First-principles data

| Formula | Symmetry | Theory | Remark | Result | lab value |
|---|---|---|---|---|---|
| Sc₂At₃ | C2/m, no. 12 | r2SCAN+rVV10 | - | theoretical density 6.53 g cm⁻³; E_form (SOC) -0.809 eV per atom | - |
| MgCa₂Li₄Si₂N₆ | C2/m, no. 12 | r²SCAN | - | theoretical density 2.82 g cm⁻³; energy relative to the most stable decomposition products -12 meV atom⁻¹; crystal binding energy relative to isolated atoms 4.49 eV per atom | - |
| InTi2OTe2 | P4/mmm | r²SCAN | - | theoretical density 5.74 g cm⁻³; energy relative to the most stable decomposition products 53 meV atom⁻¹; crystal binding energy relative to isolated atoms 4.52 eV per atom; density of states at the Fermi level 0.36 per eV per atom | - |
| KCsTeBr₄I₂ | I4̄m2, no. 119 | r²SCAN | - | theoretical density 4.070 g cm⁻³; ⟨dNN⟩ 3.048 Å; a 7.930 Å; c lattice constant 11.33 Å; average distance between Cs and its 12 nearest neighbours 3.980 Å; average distance between K and its 12 nearest neighbours 3.980 Å | - |
| MnSbS₃ | Pnma, no. 62 | r2SCAN+rVV10 | - | theoretical density 4.36 g cm⁻³ | - |
| Ag₂RbCsSSe | Amm2, no. 38 | HSE | - | theoretical density 3.948 g cm⁻³; ⟨dNN⟩ 2.745 Å; a 5.600 Å; length of lattice vector b 5.214 Å; c lattice constant 15.70 Å; Ag-site bond length averaged over the 4 nearest neighbours 2.613 Å | - |
| SnMg₃Ge₅P₆ | Cm, no. 8 | r²SCAN | - | theoretical density 4.243 g cm⁻³; ⟨dNN⟩ 2.517 Å; a 6.477 Å; length of lattice vector b 11.21 Å; c lattice constant 8.271 Å; lattice parameter β (conventional cell) 105.1 deg | - |
| CoSc₂ | I4/mcm, no. 140 | GGA-PBEsol | - | theoretical density 4.62 g cm⁻³; energy relative to the most stable decomposition products 18 meV atom⁻¹; density of states at the Fermi level 1.22 per eV per atom | - |
| Fe–Co–Zr–P metallic glass (69 at.% Fe, 18 at.% Co, 7 at.% Zr and 6 at.% P) | - | r²SCAN | a learned potential made the glass | density (d) 7.579 g cm⁻³; mean coordination number ⟨r⟩ 12.52; average nearest-neighbor bond length 2.614 Å; formation energy -0.019 eV per atom | - |
| AlGaMgS₄ | Pnma, no. 62 | r²SCAN | - | theoretical density 3.06 g cm⁻³; energy relative to the most stable decomposition products -2 meV atom⁻¹; crystal binding energy relative to isolated atoms 4.10 eV per atom | - |
| Sn₄CoNi₈Te₈ | P6₃/mmc, no. 194 | r²SCAN | - | theoretical density 7.94 g cm⁻³; energy relative to the most stable decomposition products 4 meV atom⁻¹; crystal binding energy relative to isolated atoms 3.71 eV per atom; density of states at the Fermi level 0.48 per eV per atom | - |
| CuNiZn | Imma, no. 74 | r²SCAN | - | theoretical density 8.437 g cm⁻³; ⟨dNN⟩ 2.453 Å; a 4.626 Å; length of lattice vector b 4.883 Å; c lattice constant 6.539 Å; Zn-site bond length averaged over the 16 nearest neighbours 2.794 Å | - |
| Mo₇B₂ | P4/mbm, no. 127 | r²SCAN | - | theoretical density 9.27 g cm⁻³; energy relative to the most stable decomposition products 312 meV atom⁻¹; crystal binding energy relative to isolated atoms 5.68 eV per atom; density of states at the Fermi level 0.90 per eV per atom | - |
| Rb₃Bi₂P₃O₁₂ | C2/c, no. 15 | r²SCAN | - | theoretical density 4.85 g cm⁻³; energy relative to the most stable decomposition products 49 meV atom⁻¹; crystal binding energy relative to isolated atoms 4.74 eV per atom | - |
| NiAs-type ZrTe | - | r²SCAN | - | theoretical density 7.533 g cm⁻³; ⟨dNN⟩ 2.932 Å; a 3.757 Å; c lattice constant 7.891 Å; shortest distance between zirconium and a neighbouring atom 2.932 Å | a = 3.962, c = 6.693 Å (NiAs type) |